{"compound": "Co3Sn7", "space_group": "#229", "method": "r2SCAN", "elastic constant C11 [GPa]": 191, "elastic constant C12 [GPa]": 60.1, "elastic constant C44 [GPa]": 38.3}
{"compound": "P63/mmc WSe2(0001) on P63/mmc AgCoO2(0001)", "method": "r²SCAN+rVV10 with HSE06 band edges", "VBO (WSe2 relative to AgCoO2) [eV]": 0.17, "CBO (WSe2 relative to AgCoO2) [eV]": -1.21}
{"compound": "Ba4PdO6", "space_group": "R-3c", "system": "holes", "method": "HSE06 + SOC", "thermoelectric power (TEP) at 300 K with doping of 1e+18 per cubic centimetre [uV/K]": 534, "thermoelectric power (TEP) at 300 K with doping of 1e+19 per cubic centimetre [uV/K]": 337, "thermoelectric power (TEP) at 300 K with doping of 1e+20 per cubic centimetre [uV/K]": 154, "thermoelectric power (TEP) at 300 K with doping of 1e+21 per cubic centimetre [uV/K]": 53}
{"compound": "AgSe", "space_group": "I4/m", "system": "-2.4% uniaxial strain along [001]", "method": "HSE06", "density of states within about 0.2 eV of the Fermi energy [states/eV per atom]": 0.274}
{"compound": "Tl4Sc3NpTe8", "space_group": "#166", "method": "r²SCAN+rVV10", "magnetic moment [μB/atom]": 0.0}
{"compound": "Ra2HgO2I2", "space_group": "#12", "method": "HSE06", "calculated E_gap [eV]": 4.1}
{"compound": "ZrTiAg", "space_group": "I4mm", "method": "EAM (force field)", "Voigt–Reuss–Hill shear modulus [GPa]": 28.20, "Young's modulus (Voigt–Reuss–Hill average) [GPa]": 77.49, "elastic modulus C11 [GPa]": 153.2, "elastic modulus C12 [GPa]": 67.75, "elastic modulus C13 [GPa]": 96.19, "elastic modulus C33 [GPa]": 104.7}
{"compound": "Cd4HgS4Se", "space_group": "Cm", "system": "(010) surface, 6.2 Å film", "method": "SOGGA", "remark": "doubtful: it includes the strain energy of another functional's geometry", "surface energy γ [J/m2]": 0.4}